Calculated properties

## SrMg2Zn9 (space group R-3m)
r2SCAN results
real part ε_1 of the complex permittivity for 633 nm light: -13
ε_2 at 633 nm: 38